Simulation summary

[HSE06 + SOC] Ag9GaS6 [P1], electrons: absolute Seebeck coefficient S(T = 900 K) at doping level N = 1e+18 cm⁻³ = -395 μV K⁻¹, absolute Seebeck coefficient S(T = 900 K) at doping level N = 1e+19 cm⁻³ = -216 μV K⁻¹, absolute Seebeck coefficient S(T = 900 K) at doping level N = 1e+20 cm⁻³ = -79 μV K⁻¹
[r2SCAN] monoclinic VW2MoCr [P21/m, monoclinic]: calculated SOC-corrected band gap = 0.00 eV